{"compound": "Ba₈Sn₄S₁₅", "space_group": "Pca2₁", "method": "PBE+D3", "unit-cell volume (Z = 8) [Å³]": 6124}